Sr2AgMg (No. 38) by HSE06 -> unit cell volume (Z = 2) 290.6 Å³, volume per atom 36.32 Å³
NaSn2O2F5 (No. 12) by r²SCAN+rVV10 -> cell volume V 325.8 Å³, number of formula units Z 2